Calculated properties

[r²SCAN] Ca2Cu5Al5 (No. 47), (010)-oriented surface, outermost layer a half-occupied layer of Al, subsurface CaCu2Al and, on the other side, outermost layer a half-occupied layer of Al, subsurface CaCu3: mean surface energy = 1.38 J/m², mean tensile surface stress averaged over directions = 0.5 N/m
[r2SCAN+rVV10] La3CuSnSe7 (P63), (10-12) surface, ending in Se over Sn, Se and La and, on the other side, ending in La over 2 Se: mean surface energy = 0.69 J/m², mean tensile surface stress averaged over directions = 0.5 N/m